tetragonal Ge1 Ra1 Te4 Tl2 in P-42_1c, compare: mixture / RPBE against the same mixture relaxed again / energy above the competing-phase mixture (RPBE) 15 meV/atom